Calculated properties

compound; symmetry; method; result
Na2LiVH6; Fm-3m; PET-OMat-S (machine-learned potential); "cell volume V 415.6 Å³; number of formula units Z 4"
Ca2InTaO6; I4/m; PBEsol; cell volume V (Z = 2) 253.2 Å³